DFT results

Zr₃Si₂B₄ in No. 65 | DFT-PBE | shear modulus: 99 GPa | Young's modulus: 253 GPa
Ba₂NH in No. 166 | G0W0@r2SCAN, before the exciton | calculated band gap by G0W0, before the exciton: 2.05 eV
PtSbTe in No. 198 | r2SCAN+rVV10 | mean absorption of a small sphere in water from 700 to 1350 nm: 7.6 μm² per μm³ | mean absorption of a small sphere in water from 400 to 700 nm: 10.1 μm² per μm³
diamond (C) doped with boron to 10^19.7 cm⁻³ at a growth temperature of 1700 °C | VASP (PBEsol) (remark: an upper limit) | log10 of the compensating charge per cm³: 12
AgHg in No. 187 | DFT (r2SCAN) | formation energy: 0.05 eV/atom
SrCu2SiS4 in I-42m | DFT (r2SCAN) | calculated band gap: 1.72 eV [measured: SrCu2SiS4 (trigonal): band gap = 3.4 eV]
SnSi₅Ge₆ in No. 115, +2.25% shear deformation between [110] and [001] | GLLB-SC | hole mass (harmonic mean over directions): 0.131 m_e
K₂Ag₂SnSe₄ in No. 13 | r2SCAN+rVV10 | formation energy: -0.75 eV/atom
BeMoO₄ in No. 82 | SevenNet-0 (machine-learned potential) | elastic constant C44: 29.57 GPa | Poisson's ratio (Hill average): 0.359 | longitudinal speed of sound in a polycrystal: 6.728 km/s | transverse speed of sound in a polycrystal: 3.159 km/s | elastic Debye temperature: 387.4 K
Gd₃CCl₄ in No. 156 | r2SCAN+rVV10 | formation energy: -2.02 eV/atom
BaHfS₃ in No. 221 | r2SCAN+rVV10 | magnetic moment: 0.00 μB/atom
CaCO₃ in No. 155 | DFT (r2SCAN) | largest coupling of a longitudinal thickness vibration: 2.2 % | largest longitudinal piezoelectric strain coefficient: 18.3 pC/N | largest longitudinal piezoelectric stress coefficient: 0.47 C/m² | largest longitudinal piezoelectric voltage coefficient: 190.9 mV m/N | hydrostatic piezoelectric coefficient: 0.0 pC/N | largest piezoelectric shear coefficient: 54.1 pC/N